Computed values

We ran r2SCAN+rVV10 on BaSe2S (Cc) and found that its electric field gradient Vzz at Ba is -7.59 ×10²¹ V/m², its (Vxx − Vyy)/Vzz at the Ba site is 0.48, its magnitude of the Ba quadrupole coupling constant is 43.3 MHz, its position of the highest-frequency peak in the barium NQR spectrum is 22.5 MHz, its electric field gradient Vzz at S is -23.2 ×10²¹ V/m² and its (Vxx − Vyy)/Vzz at the S site is 0.48. We ran r²SCAN on BaMgIn (Pnma) and found that its electric field gradient Vzz at Ba is 7.32 ×10²¹ V/m², its (Vxx − Vyy)/Vzz at the Ba site is 0.31, its magnitude of the Ba quadrupole coupling constant is 41.8 MHz, its position of the highest-frequency peak in the barium NQR spectrum is 21.2 MHz, its electric field gradient Vzz at Mg is 0.23 ×10²¹ V/m² and its (Vxx − Vyy)/Vzz at the Mg site is 0.09. When BaIrSb2 (Cmcm) is calculated with r2SCAN+rVV10, the electric field gradient Vzz at Ba is -1.75 ×10²¹ V/m², the (Vxx − Vyy)/Vzz at the Ba site is 0.99, the magnitude of the Ba quadrupole coupling constant is 10.0 MHz and the position of the highest-frequency peak in the barium NQR spectrum is 5.75 MHz. We ran r²SCAN on SrMg2Zn2Sn2 (R-3m) and found that its electric field gradient Vzz at Sn is -5.28 ×10²¹ V/m² and its (Vxx − Vyy)/Vzz at the Sn site is 0.00.